DFT results

Task: estimate the TM result for cubic PtPdAl2 [Fm-3m].
Answer: cell volume V (Z = 4) 226.5 Å³ and volume per atom 14.16 Å³

Task: estimate the PET-MAD-S 1.6 (machine-learned potential) result for InGaAlSb3 [P3m1].
Answer: conventional cell volume 186.6 Å³ and number of formula units Z 1

Task: estimate the r²SCAN result for tetragonal Sr4FeSnO8 [P4/mmm].
Answer: volume of the conventional unit cell 196.0 Å³ and number of formula units Z 1

Task: estimate the GGA-PBEsol result for monoclinic Ni3Sn2Sb2 [C2/m].
Answer: cell volume V (14 atoms) 248.8 Å³

Task: estimate the DFT-LDA result for rhombohedral GaAlP2 [R3m].
Answer: cell volume (hexagonal axes) 476.7 Å³ and number of formula units Z 6

Q: What does GGA-PBEsol give for monoclinic Ge2BiSb3Te4Se4 [Cm]?
A: The unit cell volume (28 atoms) is 813.7 Å³.

Task: estimate the GGA-PBE result for PbGeSeTe [R3m].
Answer: cell volume V (hexagonal axes) 354.8 Å³ and number of atoms in the cell 12

Q: What does PBE+U give for monoclinic Ba2V2Te2O11 [P21/m]?
A: The cell volume (34 atoms) is 580.7 Å³ and the volume per atom is 17.08 Å³.

Q: What does r²SCAN give for orthorhombic Cs4AuSb [Cmcm]?
A: The unit cell volume (24 atoms) is 1132 Å³.

Task: estimate the AM05 result for rutile-type IrO2.
Answer: unit cell volume 63.00 Å³ and number of formula units Z 2

Q: What does PET-OMat-S (machine-learned potential) give for trigonal Zr2RuN3 [P-3m1]?
A: The unit cell volume is 67.15 Å³ and the number of formula units Z is 1.

Task: estimate the PET-MAD-S 1.6 (machine-learned potential) result for hexagonal AlNbCN [P-6m2].
Answer: unit cell volume (8 atoms) 79.28 Å³

Q: What does DFT-LDA give for cubic WMo3 [Fm-3m]?
A: The volume of the unit cell is 242.4 Å³ and the number of formula units Z is 4.

Q: What does SevenNet-0 (machine-learned potential) give for cubic MnGa [Pm-3m]?
A: The cell volume (2 atoms) is 28.24 Å³ and the volume per atom is 14.12 Å³.

Task: estimate the PET-OMAD-S (machine-learned potential) result for cubic YCu2Sn [Fm-3m].
Answer: unit cell volume (16 atoms) 279.5 Å³

Task: estimate the r²SCAN result for monoclinic In6Ga2Sn [C2/m].
Answer: unit-cell volume (18 atoms) 454.0 Å³ and volume per atom 25.22 Å³

Task: estimate the GGA-PBE result for monoclinic Zr2SbAs3S12 [Pm].
Answer: unit cell volume (Z = 1) 550.1 Å³ and volume per atom 30.56 Å³

Q: What does DFT-LDA give for trigonal In2Al4P5As [P3m1]?
A: The cell volume is 264.2 Å³ and the number of formula units Z is 1.

Task: estimate the r²SCAN result for tetragonal Zr21S8 [I4/m].
Answer: cell volume (Z = 2) 1126 Å³

Task: estimate the r2SCAN+rVV10 result for cubic Cs2ScIO6 [Fm-3m].
Answer: volume of the unit cell 570.8 Å³ and number of formula units Z 4

Task: estimate the r²SCAN result for monoclinic Li3VCl6 [C2].
Answer: volume of the unit cell (Z = 2) 400.4 Å³ and volume per atom 20.02 Å³

Task: estimate the rev-vdW-DF2 result for 3R-WS2.
Answer: unit-cell volume (hexagonal axes) 162.5 Å³ and number of atoms in the cell 9

Task: estimate the PET-OMAD-S (machine-learned potential) result for ZrSi2 [I4/mmm].
Answer: unit cell volume (Z = 2) 96.75 Å³

Task: estimate the DFT-LDA result for hexagonal MoS3 [P63].
Answer: unit cell volume 155.6 Å³ and number of atoms in the cell 8